Simulation summary

When Tl2AsBi in I-42d, #122 is calculated with PET-OMAD-S (machine-learned potential), the volume of the conventional unit cell (Z = 4) is 557.4 Å³.

When Rb3AgPdO4 in Cmcm, #63 is calculated with DFT-r2SCAN, the volume of the conventional unit cell (Z = 4) is 707.0 Å³.

When Co3NiAg2Al6 in I4mm, #107 is calculated with MACE-MPA-0 (machine-learned potential), the volume of the conventional unit cell is 315.4 Å³ and the number of formula units Z is 2.

When BiZn2VO6 in Pnma, #62 is calculated with r2SCAN+rVV10, the volume of the conventional unit cell (Z = 4) is 518.0 Å³ and the volume per atom is 12.95 Å³.

We ran optB88-vdW on Sr2SeBr2 in C2/m, #12 and found that its volume of the conventional unit cell is 340.2 Å³ and its number of formula units Z is 2.

When BeHg2S2Se in P3m1, #156 is calculated with DFT-PBE, the volume of the conventional unit cell (6 atoms) is 141.4 Å³ and the volume per atom is 23.57 Å³.

When ScAuIn in F-43m is calculated with LAK, the volume of the conventional unit cell (12 atoms) is 289.2 Å³.

When AuGaS2 in I-42d, #122 is calculated with PBE0-1/3, the volume of the conventional unit cell (16 atoms) is 336.4 Å³.

We ran DFT (LDA) on YSeF in P-6m2 and found that its volume of the conventional unit cell is 51.51 Å³ and its number of atoms in the cell is 3.

We ran r2SCAN+U on RbKFe4O8 in P312, #149 and found that its volume of the conventional unit cell is 236.3 Å³ and its number of formula units Z is 1.

When CsInMoS4 in F-43m is calculated with DFT-r2SCAN, the volume of the conventional unit cell is 1533 Å³ and the number of formula units Z is 4.

When Cd7Si3Se13 in R3, #146 is calculated with r2SCAN+rVV10, the volume of the conventional unit cell (hexagonal axes, 138 atoms) is 3834 Å³.

We ran SevenNet-l3i5 (machine-learned potential) on Cs4OCl2 in I4/mmm, #139 and found that its volume of the conventional unit cell (Z = 2) is 580.5 Å³.

When TiPd2Ag4 in C2/m is calculated with DFT-PBEsol, the volume of the conventional unit cell is 221.0 Å³ and the number of atoms in the cell is 14.

We ran DFT-PBEsol on CaLuSi2 in Amm2, #38 and found that its volume of the conventional unit cell is 167.3 Å³, its number of atoms in the cell is 8 and its volume per atom is 20.91 Å³.

When BaNi3Li2 in P6/mmm, #191 is calculated with MACE-MPA-0 (machine-learned potential), the volume of the conventional unit cell (6 atoms) is 100.6 Å³.

When Au5Cd in P-62m, #189 is calculated with DFT-r2SCAN, the volume of the conventional unit cell is 107.2 Å³ and the number of formula units Z is 1.

We ran PET-MAD-S 1.6 (machine-learned potential) on In2Ga3AlSb6 in Cm and found that its volume of the conventional unit cell is 744.1 Å³ and its number of formula units Z is 2.

When FeAlO3 in R3c, #161 is calculated with DFT-r2SCAN, the volume of the conventional unit cell (hexagonal axes, Z = 6) is 276.6 Å³ and the volume per atom is 9.220 Å³.

When Ca7CdGe16O40 in P1, #1 is calculated with DFT-HSE06, the volume of the conventional unit cell is 730.2 Å³ and the number of atoms in the cell is 64.

We ran DFT-r2SCAN on Sr3Pr4O9 in P-3m1 and found that its volume of the conventional unit cell is 265.8 Å³ and its number of atoms in the cell is 16.

When MgAl7 in Fm-3m, #225 is calculated with DFT-r2SCAN, the volume of the conventional unit cell (32 atoms) is 530.6 Å³ and the volume per atom is 16.58 Å³.

When Na2FeSnS4 in Fmm2 is calculated with PET-OMat-S (machine-learned potential), the volume of the conventional unit cell is 810.9 Å³ and the number of atoms in the cell is 32.

When LuAlH6 in R-3m, #166 is calculated with DFT-PBEsol, the volume of the conventional unit cell (hexagonal axes) is 187.1 Å³, the number of atoms in the cell is 24 and the volume per atom is 7.797 Å³.

We ran r2SCAN+SOC on RbCsPtF6 in P312, #149 and found that its volume of the conventional unit cell (9 atoms) is 198.5 Å³ and its volume per atom is 22.05 Å³.

We ran DFT (LDA) on LiZnAuSn in F-43m, #216 and found that its volume of the conventional unit cell is 265.9 Å³ and its number of atoms in the cell is 16.

When La3YO6 in P3m1, #156 is calculated with DFT-PBE, the volume of the conventional unit cell (10 atoms) is 159.7 Å³ and the volume per atom is 15.97 Å³.

When K2MgGeSeS3 in Cm, #8 is calculated with DFT-r2SCAN, the volume of the conventional unit cell (16 atoms) is 396.8 Å³ and the volume per atom is 24.80 Å³.

When Zr2Al in I4/mcm, #140 is calculated with DFT (LDA), the volume of the conventional unit cell is 236.7 Å³, the number of atoms in the cell is 12 and the volume per atom is 19.73 Å³.

We ran DFT-PBEsol on HfVSi in Fmmm, #69 (remark: doubtful: it relaxed to a cell whose proportions differ from the given one's by over 8%) and found that its volume of the conventional unit cell is 373.6 Å³, its number of formula units Z is 8 and its volume per atom is 15.57 Å³.

When CsMnO2 in C2/c, #15 is calculated with r2SCAN+U, the volume of the conventional unit cell (16 atoms) is 377.3 Å³.

We ran GFN1-xTB (tight binding) on Cu7Zn in P2/m, #10 and found that its volume of the conventional unit cell (8 atoms) is 116.9 Å³ and its volume per atom is 14.61 Å³.